With DFT-r2SCAN, we obtain for orthorhombic CeNiScSe3 [Cmcm] an absolute value of eQV_zz/h at the scandium nucleus of 7.24 MHz and a max. NQR freq. (Sc) of 1.50 MHz.
With DFT-r2SCAN, we obtain for tetragonal SrNi4GeP2 [P4/mmm] an absolute value of eQV_zz/h at the nickel nucleus of 3.45 MHz, a max. NQR freq. (Ni) of 1.83 MHz, a Vzz at the Ge nucleus of 0.28 ×10²¹ V/m², an EFG asymmetry (Ge) of 0.00, an absolute value of eQV_zz/h at the germanium nucleus of 1.32 MHz and a max. NQR freq. (Ge) of 0.219 MHz.
With DFT-r2SCAN, we obtain for tetragonal SrPt2AlGe [P4/nmm] an absolute value of eQV_zz/h at the aluminum nucleus of 2.83 MHz, a max. NQR freq. (Al) of 0.848 MHz, a Vzz at the Ge nucleus of -1.12 ×10²¹ V/m², an EFG asymmetry (Ge) of 0.00, an absolute value of eQV_zz/h at the germanium nucleus of 5.32 MHz and a max. NQR freq. (Ge) of 0.886 MHz.
With DFT-r2SCAN, we obtain for tetragonal SrLaRu2Si2 [P4mm] an absolute value of eQV_zz/h at the lanthanum nucleus of 5.72 MHz, a max. NQR freq. (La) of 1.23 MHz, a Vzz at the Ru nucleus of 6.91 ×10²¹ V/m², an EFG asymmetry (Ru) of 0.21, an absolute value of eQV_zz/h at the ruthenium nucleus of 76.8 MHz and a max. NQR freq. (Ru) of 22.8 MHz.